Calculated properties

formula	symmetry	case	theory	result
BiRb2ScTe4	P2/m, monoclinic	-	r²SCAN+rVV10 shifted to the HSE06 gap	refractive index (589 nm, nearly ⊥ ab plane) 3.04; refractive index along the b axis at 589 nm 4.18; principal refractive index at 589 nm (3° from a) 4.29
Ga5Sr2Zn3	Ibam, orthorhombic	-	r²SCAN	unscreened Drude plasma energy 4.96 eV; minimum Drude plasma frequency over polarization directions 4.71 eV; lowest-energy plasmon 12.59 eV; plasmonic figure of merit −ε′/ε″ at 633 nm 0.17; solar absorptance αs (opaque) 37 %; visible transmittance T_vis at a film thickness of 10 nm 23 %
yttrium trichloride	C2/m, monoclinic	-	BEEF-vdW	calculated direct gap Eg^dir 4.86 eV
La2Pd2Pt5Sb	P4/mbm, tetragonal	-	r²SCAN	absorption cross section per unit volume of a small sphere in water from 400 to 700 nm 13 μm²/μm³; absorption cross section per unit volume of a small sphere in water from 700 to 1350 nm 3.8 μm²/μm³
R-3m MgAl2Se4(0001) on Pnma Ca3AsN(110)	-	-	r²SCAN+rVV10	work of separation per unit area 0.29 J m⁻²; minimum interfacial distance 3.16 Å; dipole-induced potential shift at the interface 0.70 eV
BiAsO4	I41/a	-	r²SCAN	pressure coefficient dω/dp of the highest optical phonon 4.5 cm-1/GPa; γi of the highest-frequency mode 0.80; minimum phonon Gruneisen parameter with a low-frequency cutoff of 50 cm-1 -0.23; modulus of volume elasticity 142 GPa
LaSnF7	P21/c	-	r²SCAN	phonon free energy Fph(50 K) 47 meV atom⁻¹; phonon free energy Fph(100 K) 44 meV atom⁻¹; phonon free energy Fph(200 K) 30 meV atom⁻¹; phonon free energy Fph(298 K) 6 meV atom⁻¹; phonon free energy Fph(600 K) -107 meV atom⁻¹; phonon free energy Fph(1000 K) -314 meV atom⁻¹
lanthanum zirconium oxide pyrochlore	-	-	r²SCAN	clamped-ion permittivity ε∞ computed with the r2SCAN functional 4.46
ZrNbMn	I4mm	-	r²SCAN with spin–orbit coupling	orbital moment of Nb for c-axis magnetisation -0.021 Bohr magnetons; orbital moment per Nb atom (M ∥ a) -0.018 Bohr magnetons
Fe6GeB2	Immm	(112) surface	r²SCAN	work function φ 4.57 eV
MnO8P2	C2/c, monoclinic	-	r²SCAN+U	electron effective mass 6.60 m_e
Cd11Na3	Immm, orthorhombic	-	r²SCAN+rVV10	total magnetic moment per atom 0.00 μB/atom
AgInGeS3	Cmcm	-	r²SCAN	density ρ 4.99 g/cm^3
MnRu2V	Fm-3m, cubic	-	r²SCAN	ħω_p 4.44 eV; Fermi velocity vF (rms) 3.94 ×10⁵ m/s; product of resistivity and mean free path 11.5 ×10⁻¹⁶ Ω m²; current spin polarisation P 73 %
LiSrCrF6	P312	-	r²SCAN+U	ab-plane effective electron mass 14 m_e; conduction-band effective mass along c 8.7 m_e
La3SSe2	I4/mmm, tetragonal	-	r²SCAN+rVV10	absorption cross section per unit volume of a small sphere in water from 400 to 700 nm 40 μm²/μm³; absorption cross section per unit volume of a small sphere in water from 700 to 1350 nm 15 μm²/μm³